tetragonal potassium silver telluride KAgTe2 [P4/mbm]; DFT (r2SCAN); formation energy from the elements: -0.51 eV per atom
L1₁-ordered CuPt, (0001) in-plane biaxial strain of +3%, no out-of-plane cell relaxation; DFT (PBEsol); nearest-neighbor distance averaged over all atoms: 2.658 angstrom; minimum first-shell coordination distance d_min of Cu: 2.658 angstrom; longest Cu bond length in the first coordination shell: 2.786 angstrom
cubic zirconium trialuminide [Pm-3m], in the ZrIr3 lattice; PW91; near-Fermi-level density of states (DOS, window half-width ≈ 0.2 eV): 0.418 states/eV per atom; mean magnitude of the group velocity on the Fermi surface: 7.425 10⁵ m/s
Ruddlesden–Popper O7Sr3Ti2 [I4/mmm]; r2SCAN+rVV10; formation energy from the elements: -3.47 eV per atom